Computed values

Crystal  Symmetry  Method  Result
LiIn5S4Se4  P-42m, tetragonal  PET-OMAD-S (machine-learned potential)  unit cell volume 364.1 Å³; number of atoms in the cell 14; volume per atom 26.01 Å³
ordered Ba2Sn0.5Si0.5S4  Pm, monoclinic  r²SCAN  unit-cell volume 402.5 Å³; number of atoms in the cell 14
Li2AlGaSe4  I-4, tetragonal  HSE06  unit cell volume 372.5 Å³; number of formula units Z 2
SbAsO4  P2_1/m, monoclinic  HSE06  cell volume V (Z = 2) 195.5 Å³
Y6Ge3SeS2  C2/m, monoclinic  r²SCAN  unit cell volume (24 atoms) 579.2 Å³; volume per atom 24.13 Å³
FeTiTaO6  P4_2nm, tetragonal  r2SCAN+U  volume of the unit cell (Z = 2) 196.2 Å³; volume per atom 10.90 Å³
PbCdS2  P3m1, trigonal  r²SCAN  unit cell volume 119.8 Å³; number of atoms in the cell 4; volume per atom 29.95 Å³
FeNi2B  Pnma, orthorhombic  SevenNet-0 (machine-learned potential)  conventional cell volume (16 atoms) 154.0 Å³
Ir3NiSi2  I-42d  MACE-MPA-0 (machine-learned potential)  volume of the conventional unit cell (Z = 4) 347.1 Å³
Ti3RuPt2Si3  P3m1  PBEsol  volume of the conventional unit cell 149.9 Å³; number of atoms in the cell 9
Gd2Sc2OsCl4  C2/c  r²SCAN  volume of the conventional unit cell 884.2 Å³; number of formula units Z 4; volume per atom 24.56 Å³
CuWO4  P21/c  r2SCAN+U  unit-cell volume (48 atoms) 713.3 Å³